According to DFT-r2SCAN, stannite Cu2MnSnS4 [I-42m] has a mass density of 4.38 g/cm^3, an energy relative to competing phases of 7 meV/atom and a crystal binding energy relative to isolated atoms of 3.87 eV atom⁻¹. Experimentally, it has a density of 4.32 g/cm³ (tetragonal, X-ray density).
At the DFT-PBEsol level, Ca2YNbO6 [R3, No. 146] shows a mass density of 4.48 g/cm^3.